Calculated properties

At the r2SCAN meta-GGA level, Ga8Mg2Zn (P4/mmm, no. 123) shows a L* (CIELAB colour) of 94, a CIELAB a* of 0.00, a CIE 1976 b* coordinate of -1 and a C* (CIELAB color) of 1.
At the r2SCAN meta-GGA level, As2LaPt2 (I4/mmm, no. 139) shows a L* (CIELAB colour) of 72, a CIELAB a* of 4, a CIE 1976 b* coordinate of -1 and a C* (CIELAB color) of 5.
At the r2SCAN meta-GGA level, Ca2Pd6Sb (C2/m, no. 12) shows a L* (CIELAB colour) of 78, a CIELAB a* of 0.00, a CIE 1976 b* coordinate of 4 and a C* (CIELAB color) of 4.
At the r2SCAN meta-GGA level, CuSrZn (C2/m, no. 12) shows a L* (CIELAB colour) of 84, a CIELAB a* of -2, a CIE 1976 b* coordinate of 12 and a C* (CIELAB color) of 12.
According to r2SCAN meta-GGA, BiIrSn (F-43m, no. 216) has a L* (CIELAB colour) of 78, a CIELAB a* of -6, a CIE 1976 b* coordinate of 9 and a C* (CIELAB color) of 11.
According to r2SCAN meta-GGA, Mo2NbTa8 (C2/m, no. 12) has a L* (CIELAB colour) of 76, a CIELAB a* of 1, a CIE 1976 b* coordinate of 1 and a C* (CIELAB color) of 2.
At the r2SCAN meta-GGA level, AsRuTi (Pnma, no. 62) shows a L* (CIELAB colour) of 78, a CIELAB a* of 1, a CIE 1976 b* coordinate of 1 and a C* (CIELAB color) of 1.
According to r2SCAN meta-GGA, Ag11Ba3 (Immm, no. 71) has a L* (CIELAB colour) of 82, a CIELAB a* of 0.00, a CIE 1976 b* coordinate of 2 and a C* (CIELAB color) of 2.
According to r2SCAN meta-GGA, Ru2Si (I4/mmm) has a L* (CIELAB colour) of 82, a CIELAB a* of -1, a CIE 1976 b* coordinate of -1 and a C* (CIELAB color) of 1.
According to r2SCAN meta-GGA, Ca4RhZn3 (Pmm2, no. 25) has a L* (CIELAB colour) of 83, a CIELAB a* of 0.00, a CIE 1976 b* coordinate of 6 and a C* (CIELAB color) of 6.
According to r2SCAN meta-GGA, Cu6PtRh (P4/mmm, no. 123) has a L* (CIELAB colour) of 83, a CIELAB a* of 1, a CIE 1976 b* coordinate of 4 and a C* (CIELAB color) of 5.
According to r2SCAN meta-GGA, Ag2Au3In2 (C2/m, no. 12) has a L* (CIELAB colour) of 90, a CIELAB a* of 1, a CIE 1976 b* coordinate of 3 and a C* (CIELAB color) of 3.
According to r2SCAN meta-GGA, RhRuV (P63/mmc, no. 194) has a L* (CIELAB colour) of 87, a CIELAB a* of 1, a CIE 1976 b* coordinate of -1 and a C* (CIELAB color) of 1.
According to r2SCAN meta-GGA, AsPdS (Pmn21, no. 31) has a L* (CIELAB colour) of 72, a CIELAB a* of -3, a CIE 1976 b* coordinate of -4 and a C* (CIELAB color) of 5.
At the r2SCAN meta-GGA level, HfMo4 (C2/m, no. 12) shows a L* (CIELAB colour) of 82, a CIELAB a* of 0.00, a CIE 1976 b* coordinate of 1 and a C* (CIELAB color) of 1.
According to r2SCAN meta-GGA, HfTaNiP (P21/m) has a L* (CIELAB colour) of 73, a CIELAB a* of 3, a CIE 1976 b* coordinate of 1 and a C* (CIELAB color) of 3.
According to r2SCAN meta-GGA, Nb4Pd4Pt3 (C2/m, no. 12) has a L* (CIELAB colour) of 79, a CIELAB a* of 1, a CIE 1976 b* coordinate of 0.00 and a C* (CIELAB color) of 1.
According to r2SCAN+rVV10, BaLa2Se4Sr (P2/m, no. 10) has a L* (CIELAB colour) of 37, a CIELAB a* of 12, a CIE 1976 b* coordinate of -1 and a C* (CIELAB color) of 12.
According to r2SCAN+rVV10, Ba2Sb2Sr (P4/mbm, no. 127) has a L* (CIELAB colour) of 66, a CIELAB a* of 0.00, a CIE 1976 b* coordinate of -4 and a C* (CIELAB color) of 4.
At the r2SCAN meta-GGA level, AlRhSc (Imma, no. 74) shows a L* (CIELAB colour) of 76, a CIELAB a* of 3, a CIE 1976 b* coordinate of 2 and a C* (CIELAB color) of 3.
According to r2SCAN meta-GGA, BaGaGe2Pd (I-4m2, no. 119) has a L* (CIELAB colour) of 79, a CIELAB a* of 2, a CIE 1976 b* coordinate of 2 and a C* (CIELAB color) of 3.
At the r2SCAN meta-GGA level, AlEr2Si2 (Immm, no. 71) shows a L* (CIELAB colour) of 76, a CIELAB a* of 0.00, a CIE 1976 b* coordinate of 1 and a C* (CIELAB color) of 1.
At the r2SCAN meta-GGA level, Al4CoZr (Pmma, no. 51) shows a L* (CIELAB colour) of 77, a CIELAB a* of 3, a CIE 1976 b* coordinate of 2 and a C* (CIELAB color) of 4.
According to r2SCAN meta-GGA, Al3C5Hf3 (P63/mmc, no. 194) has a L* (CIELAB colour) of 61, a CIELAB a* of 16, a CIE 1976 b* coordinate of 4 and a C* (CIELAB color) of 16.
At the r2SCAN meta-GGA level, Ag2InMg3 (P4/mmm, no. 123) shows a L* (CIELAB colour) of 94, a CIELAB a* of -1, a CIE 1976 b* coordinate of 4 and a C* (CIELAB color) of 4.
According to r2SCAN meta-GGA, InLa3Mg3Pt2 (P-62m, no. 189) has a L* (CIELAB colour) of 79, a CIELAB a* of 0.00, a CIE 1976 b* coordinate of 4 and a C* (CIELAB color) of 4.
According to r2SCAN meta-GGA, YbCdSn (P-62m) has a L* (CIELAB colour) of 82, a CIELAB a* of 0.00, a CIE 1976 b* coordinate of 1 and a C* (CIELAB color) of 2.
At the r2SCAN meta-GGA level, Ni2PdZr2 (P4/mbm, no. 127) shows a L* (CIELAB colour) of 77, a CIELAB a* of 5, a CIE 1976 b* coordinate of 1 and a C* (CIELAB color) of 5.
According to r2SCAN meta-GGA, NP3S4Y8 (R-3m, no. 166) has a L* (CIELAB colour) of 39, a CIELAB a* of 10, a CIE 1976 b* coordinate of -23 and a C* (CIELAB color) of 25.
At the r2SCAN meta-GGA level, AsCrLaO (P4/nmm, no. 129) shows a L* (CIELAB colour) of 58, a CIELAB a* of 2, a CIE 1976 b* coordinate of -3 and a C* (CIELAB color) of 4.
At the r2SCAN meta-GGA level, LiO8 (R-3m, no. 166) shows a L* (CIELAB colour) of 29, a CIELAB a* of -3, a CIE 1976 b* coordinate of -18 and a C* (CIELAB color) of 18.
At the r2SCAN meta-GGA level, TbIr3B2 (P6/mmm) shows a L* (CIELAB colour) of 79, a CIE 1976 b* coordinate of 9 and a C* (CIELAB color) of 9.